## 2H-MoTe₂
HSE06 results
computed band gap E_g: 1.20 eV
experimental value: band gap = 1.0 eV (2H, bulk, indirect)